First-principles data

formula & space group & method & result \\
\hline
RhMn$_{4}$Hf$_{5}$ & P4/mmm, No. 123 & r²SCAN & shear modulus 69.9 GPa; Young's modulus 178 GPa; Poisson ratio 0.27; density 12.2 g/cm³; hydrostatic bulk modulus 130 GPa; universal anisotropy index 0.07 \\
Ag$_{3}$Ca$_{2}$F$_{7}$ & Cmc2$_{1}$, No. 36 & r²SCAN & field gradient Vzz (Ca) 1.88 ×10²¹ V/m²; field gradient's asymmetry (Ca) 0.14; quadrupole coupling size (Ca) 1.85 MHz; highest NQR line (Ca) 0.396 MHz \\
CuRhNiFe & F$\bar{4}$3m, No. 216 & r²SCAN & wavelength (dip in reflectance) 740 nm; reflectance (dip in reflectance) 59 % \\
Sc$_{2}$La$_{2}$O & P4/mmm, No. 123 & r²SCAN & nearest neighbours (Sc–O) 2.10 Å; nearest neighbours (La–O) 2.68 Å; nearest neighbours (La–Sc) 3.41 Å \\